Calculated properties

When tetragonal Hf4IrPd (#124) is calculated with r2SCAN, the free-carrier plasma frequency is 2.14 eV, the Fermi velocity vF (rms) is 1.86 ×10⁵ m/s, the product of resistivity and mean free path is 21.9 ×10⁻¹⁶ Ω m², the minimum plasma frequency is 1.99 eV, the maximum plasma frequency is 2.42 eV and the best-axis ρλ is 19.3 ×10⁻¹⁶ Ω m².
We ran r2SCAN on tetragonal YPd7As2 (#139) and found that its 11 component of the elastic stiffness tensor in Voigt notation is 189 GPa, its 12 component of the elastic stiffness tensor in Voigt notation is 121 GPa, its 13 component of the elastic stiffness tensor in Voigt notation is 119 GPa, its 33 component of the elastic stiffness tensor in Voigt notation is 198 GPa, its 44 component of the elastic stiffness tensor in Voigt notation is 49.1 GPa and its 66 component of the elastic stiffness tensor in Voigt notation is 28.3 GPa.
We ran r2SCAN on hexagonal Sc2MgN (#194) and found that its modulus of elasticity in shear is 39 GPa and its modulus of elasticity in tension is 101 GPa.
We ran r2SCAN+rVV10 with HSE06 band edges on CaGe2O5(010) [P-1] on SrTiO3(100) [Pm-3m] and found that its band offset VBM(CaGe2O5) − VBM(SrTiO3) is -1.00 eV and its band offset CBM(CaGe2O5) − CBM(SrTiO3) is 0.334 eV.